Simulation summary

TaMo (I4/mmm) / r²SCAN / volume of the unit cell 267.0 Å³ / number of atoms in the cell 16
MnRhGa (P63/mmc) / r²SCAN / unit-cell volume 85.08 Å³ / number of atoms in the cell 6
monoclinic iron orthoniobate (P2/c) / GGA-PBE / volume of the conventional unit cell 133.8 Å³ / number of formula units Z 2 / volume per atom 11.15 Å³
Pt3AuAg (P-1) / EAM (force field) / unit cell volume (Z = 2) 154.2 Å³
NiPdAuZn3 (I4/mmm) / r²SCAN / cell volume V (24 atoms) 328.8 Å³
ordered In0.75Ga0.25N (Pm) / MACE-MPA-0+D3(BJ) (machine-learned potential) / unit-cell volume 116.8 Å³ / number of atoms in the cell 8
HfZr2PtSe8 (P1) / rev-vdW-DF2 / cell volume V 576.1 Å³ / number of formula units Z 2
NaZn4AsTe3 (P6_3mc) / HSE06+D3 / volume of the conventional unit cell 442.1 Å³ / number of formula units Z 2
ZnAl2ZrN4 (Pm) / MS1 / volume of the conventional unit cell (8 atoms) 96.44 Å³
FeSi-type AlPt / GGA-PBEsol / cell volume 115.4 Å³ / number of atoms in the cell 8
La6In2AlGe (F222) / SevenNet-0 (machine-learned potential) / unit cell volume (Z = 4) 1245 Å³ / volume per atom 31.14 Å³
K2AgVS4 (Fddd) / r2SCAN0 / conventional cell volume (Z = 8) 1686 Å³
ordered W0.25Mo0.75S2 (Imm2) / PET-OMat-S+D3(BJ) (machine-learned potential) / volume of the conventional unit cell 420.7 Å³ / number of atoms in the cell 24
NpPd2Si2 (I4/mmm) / r²SCAN / cell volume V (Z = 2) 174.1 Å³ / volume per atom 17.41 Å³
Zr2C (P-3m1) / HSE / cell volume V (Z = 1) 51.90 Å³
LiAuSn (P6_3/mmc) / GGA-PBE / cell volume 119.7 Å³ / number of atoms in the cell 6
γ′-tetracobalt nitride / GGA-PBEsol / unit cell volume 49.40 Å³ / number of formula units Z 1
AlAsO4 (aluminium arsenate) (Cmmm) / GGA-PBEsol / unit cell volume 110.0 Å³ / number of atoms in the cell 12 / volume per atom 9.169 Å³
LaScCN2O2 (P3m1) / r²SCAN / cell volume V (Z = 1) 99.35 Å³
HgIn2SnAs4 (I-42m) / r2SCAN+rVV10 / unit-cell volume 449.8 Å³ / number of formula units Z 2
FrBiN2 (Fd-3m) / LDA+SOC / cell volume V (Z = 8) 846.3 Å³
BSb (boron antimonide) (P-6m2) / LDA / conventional cell volume 87.62 Å³ / number of formula units Z 2
Ag3Cu2NiSn2 (Pmm2) / GGA-PBEsol / unit cell volume 126.6 Å³ / number of formula units Z 1
Zr2RhNiCu2In2 (P-4m2) / GGA-PBEsol / cell volume V 127.9 Å³ / number of formula units Z 1
NaCuSnSe2 (P3m1) / HSE / volume of the conventional unit cell (5 atoms) 119.3 Å³ / volume per atom 23.86 Å³
Ge2Si (Cmc2_1) / MACE-MPA-0 (machine-learned potential) / unit-cell volume (Z = 8) 537.1 Å³
Cs2MoF5 (P4/mmm) / PET-OMat-S (machine-learned potential) (remark: not the ground state) / cell volume V 197.1 Å³ / number of formula units Z 1
CrFe2Pd2 (I4/mmm) / HISS (remark: doubtful: the cell isn't fully relaxed) / conventional cell volume 154.5 Å³ / number of formula units Z 2 / volume per atom 15.45 Å³
MgTi2Pt3 (P4/mmm) / EAM (force field) (remark: doubtful: it relaxed to a cell whose proportions differ from the given one's by over 8%) / volume of the unit cell (Z = 1) 99.53 Å³
vacancy-ordered double perovskite caesium hafnium iodide / GGA-PBEsol / unit cell volume (Z = 4) 1529 Å³
ordered SnS0.5Se1.5 (P2_1/m) / r2SCAN+D3(BJ) / unit cell volume (12 atoms) 307.0 Å³
ZrSnC2 (P3m1) / LDA / unit cell volume 63.46 Å³ / number of atoms in the cell 4 / volume per atom 15.87 Å³